* ordered Cs1.5Li0.5ThS3 in C2/m: r²SCAN+rVV10 me* (DOS) 1.4 m_e, NC (300 K) 4.1e+19 cm⁻³, energy of the next conduction band above the lowest one 0.28 eV, hole effective mass mp* 2.6 m_e, density-of-states mass md* for holes 8.1 m_e, hole effective density of states (Nv) at 300 K 5.8e+20 cm⁻³
* Al23 V4 in P63/mmc: r2SCAN C11 208 GPa, C12 54.0 GPa, C13 58.9 GPa, C33 213 GPa, C44 53.9 GPa
* Al1 As1 Hf3 in Cmcm: r2SCAN calculated density 10.15 g/cc, mean nearest-neighbor separation 2.638 Å, unit cell dimension a 3.552 Å, b-axis lattice constant 12.53 Å, c lattice constant 9.370 Å, mean distance between the arsenic site and the 6 closest atoms 2.607 Å
* I3 Na1 Rb2 in Immm: r²SCAN shifted to the HSE06 gap + SOC na(589 nm) 1.78, refractive index nb at 589 nm 1.79, refractive index along the c axis at 589 nm 1.79
* LaAuO2 in R-3m: r²SCAN shifted to the HSE06 gap long-wavelength refractive index 2.14, optical dielectric constant 4.60, refractive index n (λ = 589 nm) 2.23, birefringence in the long-wavelength limit 0.050, refractive-index anisotropy at 589 nm 0.076, constringence 19
* KCuO in Cmcm, (110) surface: r2SCAN surface ionisation energy 1.9 eV
* Co1 Pd3 in P4/nmm: r2SCAN magnetic moment per atom 0.8 μB per atom; vs measured: Co1 Pd3 (phase not stated): saturation moment per atom = 0.85 μB (extrapolated to 0 K and infinite field, magnetic induction)
* Sc3ZrGa12 in P4/mmm: r2SCAN optical reflectivity R at 450 nm 68 %, optical reflectivity R at 550 nm 65 %, optical reflectivity R at 633 nm 64 %, optical reflectivity R at 650 nm 64 %
* Pd9 Ti1 V2 in P-3m1: r2SCAN atomic volume 15 A^3/atom
* B10 La2 O19 Y1 in C2: r2SCAN mean atoms-in-molecules (AIM) basin volume for La 18.6 Å3, mean atoms-in-molecules (AIM) basin volume for Y 17.1 Å3, mean atoms-in-molecules (AIM) basin volume for B 1.4 Å3, mean atoms-in-molecules (AIM) basin volume for O 14.0 Å3
* Al1 O8 Sc1 Ta2 in Cmmm: PBEsol minimum optical phonon frequency ω_min at the Γ point (imaginary modes negative) 23.82 cm^-1, mean electronic dielectric constant ε∞ 5.009, lattice thermal conductivity at 300 K, averaged over x, y and z 8.783 W/(m K), κl,avg (300 K, no isotope scattering) 8.785 W/(m K), polarization-averaged long-wavelength refractive index 2.238
* Ag2 S3 Se1 Sn1 Sr1 in P1, ε_[010] = -1.5%, uniaxial: r2SCAN E_strain 0.727 meV per atom, σ_uniaxial (tensile > 0) -0.562 GPa
* As2 Ba2 O1 Zn2 in P63/mmc: r2SCAN B/G ratio 1.61, P-wave velocity VP 4.31 km/s, vt 2.51 km/s, average acoustic velocity 2.78 km/s, Debye temp. 290 K, κph,min 0.64 W/(m K)
* Cu3 Si1 Y2 in Pmm2, In substituting for Si, sublattice concentration 1/4: optB86b-vdW (remark: doubtful: it includes the strain energy of another functional's geometry) substitutional energy 0.9 eV
* Hg1 Te3 Zn2 in Cc, H interstitial defect: r²SCAN+rVV10 with HSE06 band edges trap level Et − Ev (1-/1+) 1.04 eV, trap depth Ec − Et (1-/1+) 0.40 eV
* I3 Nd1 O9 in P21/c, interstitial O: HSE06 (remark: 4f levels left out) trap level Et − Ev (1+/2+) 1.31 eV, trap depth Ec − Et (1+/2+) 3.60 eV, trap level Et − Ev (0/1+) 1.34 eV, trap depth Ec − Et (0/1+) 3.56 eV, trap level Et − Ev (2-/0) 2.43 eV, trap depth Ec − Et (2-/0) 2.48 eV